Calculated properties

When Gd5CoSb2 (Pnma, orthorhombic) is calculated with r2SCAN+rVV10, the magnitude of the Co spin magnetic moment with spin-orbit coupling is 1.31 μB and the total spin moment M_spin with spin–orbit coupling (SOC) is 38.63 μB per formula unit. We ran r2SCAN+rVV10 on PuSb2 (Cmce, orthorhombic) and found that its magnitude of the Pu spin magnetic moment with spin-orbit coupling is 4.72 μB. We ran r2SCAN+U on Li2AcUF8 (I-4) and found that its magnitude of the U spin magnetic moment with spin-orbit coupling is 2.43 μB and its total spin moment M_spin with spin–orbit coupling (SOC) is 2.90 μB per formula unit. When Fr2OsBrClF4 (Fmm2, orthorhombic) is calculated with r2SCAN, the magnitude of the Os spin magnetic moment with spin-orbit coupling is 0.93 μB. When CrGa2Sb2 (Ibam, orthorhombic) is calculated with r2SCAN, the magnitude of the Cr spin magnetic moment with spin-orbit coupling is 2.38 μB. When Ta6VFe (I4/mmm) is calculated with r2SCAN, the magnitude of the V spin magnetic moment with spin-orbit coupling is 1.03 μB and the total spin moment M_spin with spin–orbit coupling (SOC) is 1.21 μB per formula unit. When Ba2Cm(BO3)2Cl (P21/m) is calculated with r2SCAN, the magnitude of the Cm spin magnetic moment with spin-orbit coupling is 6.21 μB. When Sr8Mn2PtN8 (C2/m) is calculated with r2SCAN, the magnitude of the Mn spin magnetic moment with spin-orbit coupling is 1.22 μB and the magnitude of the Pt spin magnetic moment with spin-orbit coupling is 0.29 μB.